DFT results

BEEF-vdW run on Mn2Ni3Cu in P4/mmm finished: total magnetic moment = 0.00 μB per formula unit